Y3Sc3RhSi2 in P-62m | r2SCAN+rVV10 | N(E) within ~0.4 eV of E_F 1.025 states/eV per atom
Hf3Ge2 in P4/mbm | MS-B86bl | N(E) within ~0.4 eV of E_F 0.659 states/eV per atom
CsCd4P2Bi in C2/m | r2SCAN | N(E) within ~0.4 eV of E_F 0.106 states/eV per atom
CoGa2 in P4/mmm | WC | N(E) within ~0.4 eV of E_F 0.529 states/eV per atom
rhombohedral perovskite CuLaO3, vanadium on the La site, 1 in 8 | PBEsol | N(E) within ~0.4 eV of E_F 0.293 states/eV per atom
Mo13Ti13Si2C24 in P1, far pair | r2SCAN+SOC (remark: doubtful: the cells may differ in a second way, such as a distortion that only some of them made, so their differences needn't come from the stated change) | N(E) within ~0.4 eV of E_F 0.112 states/eV per atom
MnPdLaGe2 in F222 | HSE06 | N(E) within ~0.4 eV of E_F 0.253 states/eV per atom | spin polarization near the Fermi level 7.36 % | largest local magnetic moment (spin contribution) 4.292 μB
Nb6AlSn in Pm-3 | PBEsol | N(E) within ~0.4 eV of E_F 1.171 states/eV per atom
TaMn2B in Cmcm | HISS | N(E) within ~0.4 eV of E_F 0.386 states/eV per atom
CoAl11 in P-3m1, neutral B interstitial, 48-atom cell | HSE06 | N(E) within ~0.4 eV of E_F 0.353 states/eV per atom | spin polarization near the Fermi level -7.16 % | largest local magnetic moment (spin contribution) 1.437 μB
PdNi2Zn3 in P4/mmm | vdW-DF3-opt1 | N(E) within ~0.4 eV of E_F 0.371 states/eV per atom
CeSi2 in I41/amd, Al on the Si site, 1 in 20 | PBEsol | N(E) within ~0.4 eV of E_F 2.099 states/eV per atom
In7Pd3 in Im-3m, Na on the In site (7-fold site), 1 in 28 | PBEsol (remark: doubtful) | N(E) within ~0.4 eV of E_F 0.266 states/eV per atom
CrWNbN3 in Cm | PBEsol | N(E) within ~0.4 eV of E_F 0.309 states/eV per atom | largest local magnetic moment (spin contribution) 2.218 μB
AgAlMo8Nb4Ti2 in C2/m, +1.6% uniaxial strain along [100] | TM | N(E) within ~0.4 eV of E_F 1.005 states/eV per atom
TaPd3TeSe7 in Pm, -1.2% uniaxial strain along [001] | mBEEF | N(E) within ~0.4 eV of E_F 0.391 states/eV per atom
filled skutterudite Pt4ThGe12, Zn on the Pt site, 1 in 8 | r2SCAN+SOC | N(E) within ~0.4 eV of E_F 0.374 states/eV per atom
Al4Fe2Mn in R-3m, at 10 GPa | PBEsol (remark: doubtful) | N(E) within ~0.4 eV of E_F 0.433 states/eV per atom | largest local magnetic moment (spin contribution) 2.694 μB
C15 TaV2 in Fd-3m, Nb substituting for Ta, 1 in 8 | PBEsol | N(E) within ~0.4 eV of E_F 1.308 states/eV per atom
PtCoIr2 in P4mm, spins up-up-down-down | r2SCAN | N(E) within ~0.4 eV of E_F 1.021 states/eV per atom | largest local magnetic moment (spin contribution) 1.969 μB
V5Ga3 in I-4m2, neutral V vacancy (next to 6 Ga and 6 V), 32-atom cell | HSE06 | N(E) within ~0.4 eV of E_F 0.462 states/eV per atom
InTi3N in Cmmm, neutral N interstitial, 30-atom cell | r2SCAN | N(E) within ~0.4 eV of E_F 0.628 states/eV per atom
TlHf2C MAX phase | mBEEF | N(E) within ~0.4 eV of E_F 0.260 states/eV per atom
Pd6YCa in P-6m2, neutral Ca interstitial, 24-atom cell | optB88-vdW | N(E) within ~0.4 eV of E_F 0.404 states/eV per atom
Au2Mg2Ca in P4/mmm, neutral missing Ca atom, 30-atom cell | r2SCAN | N(E) within ~0.4 eV of E_F 0.414 states/eV per atom
RuTiK2O6 in Fm-3m, neutral missing K atom, 40-atom cell | PBEsol | N(E) within ~0.4 eV of E_F 0.407 states/eV per atom
Al4Ag5Ni3Ti4 in P-43m | r2SCAN+rVV10 | N(E) within ~0.4 eV of E_F 0.472 states/eV per atom | ΔH_mix relative to TiAg2Al (Fm-3m) and TiNi2Al (Fm-3m) 54.45 meV per atom
MoW4Ta3 in P4/mmm, Bi on the Ta site (site 2 of 2), 1 in 12 | r2SCAN+SOC | N(E) within ~0.4 eV of E_F 0.542 states/eV per atom
Zn2Pd3Hf in P4/mmm | HSE06 | N(E) within ~0.4 eV of E_F 0.322 states/eV per atom
FeSi-type AlPd, Co on the Pd site, 1 in 16 | HSE06 | N(E) within ~0.4 eV of E_F 0.278 states/eV per atom
Ir6MnTi5 in P2/m, Hf on the Ti site (next to 8 Ir and 4 Ti), 1 in 10 | HSEsol (remark: not the ground state) | N(E) within ~0.4 eV of E_F 0.322 states/eV per atom | spin polarization near the Fermi level -1.55 % | net spin magnetization integrated over the cell 9.916 μB | largest local magnetic moment (spin contribution) 4.265 μB
Ir2InGa in P4/mmm, Al substituting for Ga, 1 in 8 | HSE06 | N(E) within ~0.4 eV of E_F 0.251 states/eV per atom